crystal	symmetry	system	method	remark	result
Sr₃Pd₂₀Si₆	Fm-3m	-	r2SCAN	-	N(E_F) 0.35 per eV per atom
BaLaAgS₃	Pnma	-	r2SCAN+rVV10	-	hole effective mass along the b axis 1.0 mₑ; hole mass parallel to the c-axis 1.2 mₑ; m_h* (∥ a) 2.0 mₑ
YPdZnSi2	I-4m2	-	r2SCAN	-	ε′(633 nm) 0.30; Im(ε) at 633 nm 22
Fe₂MoO₄ (molybdenum ferrite)	C2/m	-	HSE06	-	computed bandgap 1.75 eV
Mg_Ga substitutional defect at the interface between Pd(001) and GaAs(001)	-	1.56×10¹⁴ per cm²	r2SCAN	the reference site may not be converged; an idealized interface; this method failed its lab check on Si and Ge	energy of segregation to the interface from within GaAs -0.51 eV
CaLaAuIn	F-43m	-	r2SCAN	-	ΔE_f -0.71 eV per atom
Ta₅Au	Cmmm	-	r2SCAN	-	minimum Ta–Ta interatomic distance 2.82 Å; first-neighbor distance r(Ta–Au) 2.83 Å
Mg₆ZrO₈	Fm-3m	-	r2SCAN	without LO-TO splitting	highest Γ-point phonon frequency 689 cm^-1